Calculated properties

| crystal | symmetry | functional | electronic heat capacity coefficient γ [mJ/(mol K²)] |
|---|---|---|---|
| Co₄NiNb | F4̄3m | PBEsol+DMFT | 77.76 |